DFT results

MgCdZn2S4 [I-42m] was studied in r2SCAN, where its one-dimensional r.m.s. amplitude of vibration of magnesium atoms at 298 K equals 0.107 Å, its one-dimensional r.m.s. amplitude of vibration of cadmium atoms at 298 K equals 0.116 Å, its one-dimensional r.m.s. amplitude of vibration of zinc atoms at 298 K equals 0.109 Å and its one-dimensional r.m.s. amplitude of vibration of sulfur atoms at 298 K equals 0.098 Å.

Within r2SCAN+rVV10, Al2CaCl8 [I41/acd, no. 142] is found to have an enthalpy of formation of -2.1 eV/atom.

Within PBEsol, Fe3MnSi4 [R3, no. 146] ((0001) plane strained biaxially by +1.6%, remaining dimensions unchanged) is found to have an average DOS within approximately ±0.2 eV of the Fermi level of 0.811 states/eV per atom, a spin polarization around the Fermi energy of -22.17 % and a mean in-plane stress (negative in compression) of 8.456 GPa.

Within HSE06 with spin–orbit coupling, p-type conduction in F9Ga2In [P321, no. 150] (remark: The holes are so heavy that they may hop rather than move in bands, which the calculation assumes) is found to have a Seebeck coefficient (1e+18 cm⁻³ doping, 600 K) of 850 uV/K, a Seebeck coefficient (1e+19 cm⁻³ doping, 600 K) of 651 uV/K, a Seebeck coefficient (1e+20 cm⁻³ doping, 600 K) of 453 uV/K and a Seebeck coefficient (1e+21 cm⁻³ doping, 600 K) of 257 uV/K.

BeCdZn2Se4 [Pmm2] was studied in r2SCAN, where its mean atomic volume equals 23 A^3/atom.

the In0.5625Ga0.4375As0.5P0.5/AlAs interface, strained to GaAs (001) was studied in HSE06 with spin–orbit coupling, where its Ec(AlAs) - Ec(In0.5625Ga0.4375As0.5P0.5) equals 0.285 eV, its Ev(In0.5625Ga0.4375As0.5P0.5) - Ev(AlAs) equals 0.451 eV, its calculated bandgap of In0.5625Ga0.4375As0.5P0.5 equals 1.235 eV and its calculated bandgap of AlAs equals 1.971 eV.

Within r2SCAN with spin–orbit coupling, AgPdPt2 [R-3m, no. 166] is found to have a magnetic anisotropy energy density of -1.01 MJ/m³, a magnetocrystalline anisotropy energy of -0.39 meV per magnetic atom and a spin magnetisation of 0.10 T.

AgAlGa4S8 [P-42m, no. 111] was studied in TM (remark: doubtful: the cell isn't fully relaxed), where its mean atomic volume equals 21 A^3/atom.